Calculated properties

compound  symmetry  system  method  remark  unpaired electron count at charge +1  unpaired electron count at charge 0
monoclinic ZrMo2O8  C2/m  hydrogen interstitial (H_i)  r2SCAN+rVV10 with HSE06 band edges  further charges may be stable  0.00  1